r2SCAN+rVV10 predicts that Tl4CdI6 (P4/mnc) has a CV at 50 K of 216 J/(mol K), a CV at 100 K of 256 J/(mol K), a CV at 200 K of 270 J/(mol K), a CV at 298 K of 272 J/(mol K), a CV at 600 K of 274 J/(mol K) and a CV at 1000 K of 274 J/(mol K).

r2SCAN gives Ti3Si2 (P4/mbm) a CV at 50 K of 9.0 J/(mol K), a CV at 100 K of 44.0 J/(mol K), a CV at 200 K of 90.0 J/(mol K), a CV at 298 K of 106.5 J/(mol K), a CV at 600 K of 120.0 J/(mol K) and a CV at 1000 K of 123.0 J/(mol K).

r2SCAN+U gives Ni2Ca3O7 (Cmc21, No. 36) a CV at 50 K of 25 J/(mol K), a CV at 100 K of 92 J/(mol K), a CV at 200 K of 192 J/(mol K), a CV at 298 K of 240 J/(mol K), a CV at 600 K of 282 J/(mol K) and a CV at 1000 K of 293 J/(mol K).

r2SCAN+rVV10 gives SnS (P212121, No. 19) a CV at 50 K of 19.4 J/(mol K), a CV at 100 K of 33.6 J/(mol K), a CV at 200 K of 44.2 J/(mol K), a CV at 298 K of 47.2 J/(mol K), a CV at 600 K of 49.2 J/(mol K) and a CV at 1000 K of 49.6 J/(mol K). Experiment gives SnS (Pnma) a heat capacity of 49.3 J/(mol K) (298 K).

r2SCAN+U gives V2Ti2O7 (P1, No. 1) a CV at 50 K of 23 J/(mol K), a CV at 100 K of 73 J/(mol K), a CV at 200 K of 156 J/(mol K), a CV at 298 K of 202 J/(mol K), a CV at 600 K of 252 J/(mol K) and a CV at 1000 K of 266 J/(mol K).

r2SCAN predicts that AgInSe2O8 (C2/m, No. 12) has a CV at 50 K of 61 J/(mol K), a CV at 100 K of 119 J/(mol K), a CV at 200 K of 186 J/(mol K), a CV at 298 K of 224 J/(mol K), a CV at 600 K of 272 J/(mol K) and a CV at 1000 K of 289 J/(mol K).

r2SCAN predicts that Lu3Ga5O12 (Ia-3d) has a CV at 50 K of 56 J/(mol K), a CV at 100 K of 154 J/(mol K), a CV at 200 K of 300 J/(mol K), a CV at 298 K of 380 J/(mol K), a CV at 600 K of 462 J/(mol K) and a CV at 1000 K of 484 J/(mol K).

r2SCAN+rVV10 gives MoRb2S4 (Pnma, No. 62) a CV at 50 K of 75.6 J/(mol K), a CV at 100 K of 115.5 J/(mol K), a CV at 200 K of 146.3 J/(mol K), a CV at 298 K of 158.9 J/(mol K), a CV at 600 K of 170.1 J/(mol K) and a CV at 1000 K of 172.9 J/(mol K).